| Compound | Symmetry | Method | Volume magnetization μ<sub>0M</sub> [T] |
|---|---|---|---|
| C<sub>8</sub>H<sub>9</sub>CuN<sub>5</sub>O<sub>3</sub>S | P-1 | r2SCAN+rVV10 | 0.043 |